Li3GaN2 [Ia-3] by r²SCAN → highest phonon frequency ω$_{max}$ 765 cm⁻¹, zone-center wavenumber ν$_{LO}$ of the highest longitudinal mode 765 cm⁻¹, mean vibrational frequency 424 cm⁻¹, first-moment Debye temperature 813 K, widest phononic band gap 47 cm⁻¹, E$_{ZPE}$ 78.8 meV/atom
CrIn$_2$Te$_4$ [P$\bar{3}$m1, No. 164] by r2SCAN+rVV10 → highest phonon frequency ω$_{max}$ 194 cm⁻¹, mean vibrational frequency 109 cm⁻¹, first-moment Debye temperature 209 K, widest phononic band gap 13 cm⁻¹, E$_{ZPE}$ 20.2 meV/atom, c$_v$ at 298 K 0.214 J g⁻¹ K⁻¹
AgAsO$_4$Zn [I$\bar{4}$, No. 82] by r²SCAN → highest phonon frequency ω$_{max}$ 865 cm⁻¹, zone-center wavenumber ν$_{LO}$ of the highest longitudinal mode 865 cm⁻¹, mean vibrational frequency 340 cm⁻¹, first-moment Debye temperature 653 K, widest phononic band gap 280 cm⁻¹, E$_{ZPE}$ 63.3 meV/atom
Cs$_2$GeSe$_4$ [C2/m, No. 12] by r2SCAN+rVV10 → highest phonon frequency ω$_{max}$ 342 cm⁻¹, zone-center wavenumber ν$_{LO}$ of the highest longitudinal mode 342 cm⁻¹, mean vibrational frequency 116 cm⁻¹, first-moment Debye temperature 223 K, widest phononic band gap 49 cm⁻¹, E$_{ZPE}$ 21.6 meV/atom
CaGeIrO$_5$ [C2/c, No. 15] by r²SCAN (remark: may be too low, without LO-TO splitting) → highest phonon frequency ω$_{max}$ 816 cm⁻¹
CsErO$_7$P$_2$ [P2$_1$/c, No. 14] by r²SCAN → highest phonon frequency ω$_{max}$ 1233 cm⁻¹, zone-center wavenumber ν$_{LO}$ of the highest longitudinal mode 1233 cm⁻¹, mean vibrational frequency 457 cm⁻¹, first-moment Debye temperature 876 K, widest phononic band gap 158 cm⁻¹, E$_{ZPE}$ 84.9 meV/atom
CuP2O6 [C2/c] by r²SCAN → highest phonon frequency ω$_{max}$ 1362 cm⁻¹, zone-center wavenumber ν$_{LO}$ of the highest longitudinal mode 1350 cm⁻¹, mean vibrational frequency 520 cm⁻¹, first-moment Debye temperature 997 K, widest phononic band gap 113 cm⁻¹, E$_{ZPE}$ 96.7 meV/atom
CoTe6O13 [P-1] by r2SCAN+U → highest phonon frequency ω$_{max}$ 788 cm⁻¹, zone-center wavenumber ν$_{LO}$ of the highest longitudinal mode 785 cm⁻¹, mean vibrational frequency 324 cm⁻¹, first-moment Debye temperature 622 K, widest phononic band gap 43 cm⁻¹, E$_{ZPE}$ 60.3 meV/atom
BLa$_3$O$_9$W [P6$_3$, No. 173] by r²SCAN → highest phonon frequency ω$_{max}$ 1321 cm⁻¹, zone-center wavenumber ν$_{LO}$ of the highest longitudinal mode 1321 cm⁻¹, mean vibrational frequency 388 cm⁻¹, first-moment Debye temperature 744 K, widest phononic band gap 308 cm⁻¹, E$_{ZPE}$ 72.1 meV/atom
CrIn$_3$O$_6$ [R$\bar{3}$, No. 148] by r2SCAN+U → highest phonon frequency ω$_{max}$ 671 cm⁻¹, mean vibrational frequency 350 cm⁻¹, first-moment Debye temperature 671 K, widest phononic band gap 14 cm⁻¹, E$_{ZPE}$ 65.1 meV/atom, c$_v$ at 298 K 0.392 J g⁻¹ K⁻¹
O$_7$P$_2$Pt [P2$_1$/c, No. 14] by r²SCAN → highest phonon frequency ω$_{max}$ 1204 cm⁻¹, mean vibrational frequency 529 cm⁻¹, first-moment Debye temperature 1015 K, widest phononic band gap 156 cm⁻¹, E$_{ZPE}$ 98.4 meV/atom, c$_v$ at 298 K 0.417 J g⁻¹ K⁻¹
matlockite-type BaClH by r²SCAN → highest phonon frequency ω$_{max}$ 996 cm⁻¹, zone-center wavenumber ν$_{LO}$ of the highest longitudinal mode 996 cm⁻¹, mean vibrational frequency 339 cm⁻¹, first-moment Debye temperature 650 K, widest phononic band gap 526 cm⁻¹, E$_{ZPE}$ 63.0 meV/atom
KO$_3$Pd$_2$ [R$\bar{3}$m, No. 166] by r²SCAN → highest phonon frequency ω$_{max}$ 599 cm⁻¹, zone-center wavenumber ν$_{LO}$ of the highest longitudinal mode 599 cm⁻¹, mean vibrational frequency 323 cm⁻¹, first-moment Debye temperature 620 K, widest phononic band gap 44 cm⁻¹, E$_{ZPE}$ 60.1 meV/atom
Li2PtF6 [P42/mnm] by r²SCAN → highest phonon frequency ω$_{max}$ 641 cm⁻¹, zone-center wavenumber ν$_{LO}$ of the highest longitudinal mode 641 cm⁻¹, mean vibrational frequency 320 cm⁻¹, first-moment Debye temperature 614 K, widest phononic band gap 49 cm⁻¹, E$_{ZPE}$ 59.5 meV/atom
Ag$_2$CdO$_4$Si [I$\bar{4}$, No. 82] by r²SCAN (remark: has imaginary modes; may be too low, without LO-TO splitting) → highest phonon frequency ω$_{max}$ 902 cm⁻¹
CuSe$_3$SnY [P2$_1$/m, No. 11] by r²SCAN → highest phonon frequency ω$_{max}$ 225 cm⁻¹, zone-center wavenumber ν$_{LO}$ of the highest longitudinal mode 225 cm⁻¹, mean vibrational frequency 121 cm⁻¹, first-moment Debye temperature 232 K, widest phononic band gap 0 cm⁻¹, E$_{ZPE}$ 22.5 meV/atom